First-principles data

When the (001) Zr2Co3Ge4 surface [Cmce, orthorhombic] is calculated with r2SCAN, the work function Φ is 4.20 eV.

We ran r2SCAN on the (110) DyMn12 surface [I-4m2, tetragonal] (DyMn2 termination above 2 Mn) and found that its work function Φ is 3.53 eV.

When the (110) MgTi2Mo surface [P4/mmm, tetragonal] (6.8-Å-thick slab) is calculated with PBEsol, the work function Φ is 4.24 eV.

We ran r2SCAN on the (201) surface of Th2MgGe2 [P4/mbm] and found that its work function Φ is 3.50 eV.

We ran r2SCAN on the (011) Nb3B4 surface [Immm, orthorhombic] (Nb termination above Nb and Nb) and found that its work function Φ is 4.06 eV. In the lab, Nb3B4 (Immm) shows a work function of 3.89 eV (298 K).

We ran r2SCAN on the (109) Nb8V surface [I4/mmm, tetragonal] and found that its work function Φ is 4.53 eV.

We ran r2SCAN on the (10-1) Ho6BeS5 surface [C2/m, monoclinic] and found that its work function Φ is 2.81 eV.

When the (310) Sc4Ni4Ge7 surface [I4/mmm, tetragonal] (without spin polarization) is calculated with r2SCAN, the work function Φ is 3.73 eV.